crystal, space group, functional, highest Cl NQR frequency [MHz]
Rb2AgLuCl6, No. 225, r2SCAN+rVV10, 5.82